[r2SCAN meta-GGA] Nb2SiC (P63/mmc): net magnetization = 0.00 μB per atom
[r²SCAN+rVV10] Ta2Fe2SnTe (P-4m2): net magnetization = 0.00 μB per atom
[r2SCAN meta-GGA] Ac2InTe (P4/mmm): net magnetization = 0.00 μB per atom
[r2SCAN meta-GGA] Ba2Zn3 (R-3m): net magnetization = 0.00 μB per atom
[r2SCAN meta-GGA] Sc3Zr3RuBi2 (P-62m): net magnetization = 0.19 μB per atom
[r2SCAN meta-GGA] TiCrN2 (C2/m): net magnetization = 0.51 μB per atom
[r2SCAN meta-GGA] praseodymium indate (PrInO3) (Pnma) (remark: 4f moments left out): net magnetization = 0.00 μB per atom
[r²SCAN+U] NaLiUI6 (P-31c): net magnetization = 0.00 μB per atom